Computed values

- calcium orthoarsenate (R-3m): r²SCAN with spin–orbit coupling SOC-induced valence-band spin splitting 0.00 meV, valence-band spin-splitting strength αv 0.00 eV Å, energy separation of the spin-split conduction bands 0.00 meV, SOC-induced spin-splitting parameter α (conduction band) 0.00 eV Å
- AuScAs2O7 (C2): r²SCAN with spin–orbit coupling SOC-induced valence-band spin splitting 99 meV, energy separation of the spin-split conduction bands 0.00 meV, SOC-induced spin-splitting parameter α (conduction band) 0.08 eV Å
- Tc(CO)3(OH)·H2O (I-4): r²SCAN with spin–orbit coupling SOC-induced valence-band spin splitting 31 meV, valence-band spin-splitting strength αv 0.12 eV Å, energy separation of the spin-split conduction bands 0.00 meV
- AgInHfS3 (Cmcm): r²SCAN with spin–orbit coupling SOC-induced valence-band spin splitting 0.00 meV, valence-band spin-splitting strength αv 0.00 eV Å, energy separation of the spin-split conduction bands 0.00 meV, SOC-induced spin-splitting parameter α (conduction band) 0.00 eV Å
- MgGaAlS4 (Imma): r²SCAN with spin–orbit coupling SOC-induced valence-band spin splitting 0.00 meV, valence-band spin-splitting strength αv 0.00 eV Å, energy separation of the spin-split conduction bands 0.00 meV, SOC-induced spin-splitting parameter α (conduction band) 0.00 eV Å
- C30H12F6N2O2S4 (P-1): r²SCAN with spin–orbit coupling SOC-induced valence-band spin splitting 0.00 meV, valence-band spin-splitting strength αv 0.00 eV Å, energy separation of the spin-split conduction bands 0.00 meV, SOC-induced spin-splitting parameter α (conduction band) 0.00 eV Å
- RbAg2ZnF5 (Immm): r²SCAN with spin–orbit coupling SOC-induced valence-band spin splitting 0.00 meV, valence-band spin-splitting strength αv 0.00 eV Å, energy separation of the spin-split conduction bands 0.00 meV, SOC-induced spin-splitting parameter α (conduction band) 0.00 eV Å
- Cs2AgH3 (C2/c): r²SCAN with spin–orbit coupling SOC-induced valence-band spin splitting 0.00 meV, valence-band spin-splitting strength αv 0.00 eV Å, energy separation of the spin-split conduction bands 0.00 meV, SOC-induced spin-splitting parameter α (conduction band) 0.00 eV Å
- Fr3Rb(TeO3)2 (P-3m1): r²SCAN with spin–orbit coupling SOC-induced valence-band spin splitting 0.00 meV, valence-band spin-splitting strength αv 0.00 eV Å, energy separation of the spin-split conduction bands 0.00 meV, SOC-induced spin-splitting parameter α (conduction band) 0.00 eV Å
- Tl2Sc2SnSe6 (C2/m): r²SCAN with spin–orbit coupling SOC-induced valence-band spin splitting 0.00 meV, valence-band spin-splitting strength αv 0.00 eV Å, energy separation of the spin-split conduction bands 0.00 meV, SOC-induced spin-splitting parameter α (conduction band) 0.00 eV Å
- Ga2Te2Se (Cc): r²SCAN with spin–orbit coupling SOC-induced valence-band spin splitting 23 meV, valence-band spin-splitting strength αv 0.33 eV Å, energy separation of the spin-split conduction bands 0.00 meV, SOC-induced spin-splitting parameter α (conduction band) 0.31 eV Å
- BaAg2SiSe2S2 (C2): r²SCAN with spin–orbit coupling SOC-induced valence-band spin splitting 0.00 meV, energy separation of the spin-split conduction bands 0.00 meV, SOC-induced spin-splitting parameter α (conduction band) 0.08 eV Å
- GaH2Br5 (P1): r²SCAN with spin–orbit coupling SOC-induced valence-band spin splitting 4 meV, valence-band spin-splitting strength αv 0.09 eV Å, energy separation of the spin-split conduction bands 0.00 meV, SOC-induced spin-splitting parameter α (conduction band) 0.06 eV Å
- C6H6F4N2O3 (P21): r²SCAN with spin–orbit coupling SOC-induced valence-band spin splitting 0.00 meV, energy separation of the spin-split conduction bands 0.00 meV
- Cs2Ga2As2O (C2/m): r²SCAN with spin–orbit coupling SOC-induced valence-band spin splitting 0.00 meV, valence-band spin-splitting strength αv 0.00 eV Å, energy separation of the spin-split conduction bands 0.00 meV, SOC-induced spin-splitting parameter α (conduction band) 0.00 eV Å
- calcium selenate (P6422): r²SCAN with spin–orbit coupling SOC-induced valence-band spin splitting 0.00 meV, energy separation of the spin-split conduction bands 0.00 meV
- C5H8LiNO4 (P212121): r²SCAN with spin–orbit coupling SOC-induced valence-band spin splitting 0.00 meV, energy separation of the spin-split conduction bands 0.00 meV
- C6H14O6 (P21): r²SCAN with spin–orbit coupling SOC-induced valence-band spin splitting 1 meV, energy separation of the spin-split conduction bands 0.00 meV
- NaBaGaS3 (Pnma): r²SCAN with spin–orbit coupling SOC-induced valence-band spin splitting 0.00 meV, valence-band spin-splitting strength αv 0.00 eV Å, energy separation of the spin-split conduction bands 0.00 meV, SOC-induced spin-splitting parameter α (conduction band) 0.00 eV Å
- TlAu(IO3)4 (C2): r²SCAN with spin–orbit coupling SOC-induced valence-band spin splitting 4 meV, valence-band spin-splitting strength αv 0.12 eV Å, energy separation of the spin-split conduction bands 14 meV, SOC-induced spin-splitting parameter α (conduction band) 0.11 eV Å
- ZnSO4 (Cmcm): r²SCAN with spin–orbit coupling SOC-induced valence-band spin splitting 0.00 meV, valence-band spin-splitting strength αv 0.00 eV Å, energy separation of the spin-split conduction bands 0.00 meV, SOC-induced spin-splitting parameter α (conduction band) 0.00 eV Å
- RbCdAsO4 (R-3): r²SCAN with spin–orbit coupling SOC-induced valence-band spin splitting 0.00 meV, valence-band spin-splitting strength αv 0.00 eV Å, energy separation of the spin-split conduction bands 0.00 meV, SOC-induced spin-splitting parameter α (conduction band) 0.00 eV Å
- CsAuAl2Br8 (R-3): r²SCAN with spin–orbit coupling SOC-induced valence-band spin splitting 0.00 meV, valence-band spin-splitting strength αv 0.00 eV Å, energy separation of the spin-split conduction bands 0.00 meV, SOC-induced spin-splitting parameter α (conduction band) 0.00 eV Å
- calcium zirconium trioxide (R3c): r²SCAN with spin–orbit coupling SOC-induced valence-band spin splitting 12 meV, energy separation of the spin-split conduction bands 49 meV
- LiScC (F-43m): r²SCAN with spin–orbit coupling SOC-induced valence-band spin splitting 0.00 meV, energy separation of the spin-split conduction bands 0.00 meV
- C10H10N4O6Zn (P21/c): r²SCAN with spin–orbit coupling SOC-induced valence-band spin splitting 0.00 meV, valence-band spin-splitting strength αv 0.00 eV Å, energy separation of the spin-split conduction bands 0.00 meV, SOC-induced spin-splitting parameter α (conduction band) 0.00 eV Å
- C7H5CuN6S (P21/c): r²SCAN with spin–orbit coupling SOC-induced valence-band spin splitting 0.00 meV, valence-band spin-splitting strength αv 0.00 eV Å, energy separation of the spin-split conduction bands 0.00 meV, SOC-induced spin-splitting parameter α (conduction band) 0.00 eV Å
- Cs5SiAs3 (Pnma): r²SCAN with spin–orbit coupling SOC-induced valence-band spin splitting 0.00 meV, valence-band spin-splitting strength αv 0.00 eV Å, energy separation of the spin-split conduction bands 0.00 meV, SOC-induced spin-splitting parameter α (conduction band) 0.00 eV Å
- Cu2HgSiTe3Se (Cm): r²SCAN with spin–orbit coupling SOC-induced valence-band spin splitting 16 meV, valence-band spin-splitting strength αv 1.0 eV Å, energy separation of the spin-split conduction bands 16 meV, SOC-induced spin-splitting parameter α (conduction band) 0.97 eV Å
- C5H5CoN2S2 (P21/c): r²SCAN with spin–orbit coupling SOC-induced valence-band spin splitting 0.00 meV, valence-band spin-splitting strength αv 0.00 eV Å, energy separation of the spin-split conduction bands 0.00 meV, SOC-induced spin-splitting parameter α (conduction band) 0.00 eV Å
- tin hexathiohypodiphosphate (R-3): r²SCAN with spin–orbit coupling SOC-induced valence-band spin splitting 0.00 meV, valence-band spin-splitting strength αv 0.00 eV Å, energy separation of the spin-split conduction bands 0.00 meV, SOC-induced spin-splitting parameter α (conduction band) 0.00 eV Å
- Ru4H3BC12O12 (Cm): r²SCAN with spin–orbit coupling SOC-induced valence-band spin splitting 5 meV, energy separation of the spin-split conduction bands 0.00 meV